Simulation summary

Crystal; Space group; Method; States at the Fermi level [per eV per atom]
CaPd2Sn2; C2/m; DFT-r2SCAN; 0.32
CaPt5Si3; Cmcm; DFT-r2SCAN; 0.32
K2AgPbF6; P2_1/c; DFT-r2SCAN; 0.18
MnRu3Al4; I4/mmm; DFT-r2SCAN; 0.28
Y2ThRu3; P-3m1; DFT-r2SCAN; 0.51
Ti5Nb; Amm2; DFT-r2SCAN; 1.06
Hf2Ga3Al3; Pmmm; DFT-r2SCAN; 0.41
Tl6ReCl12; R-3; r2SCAN+rVV10; 0.44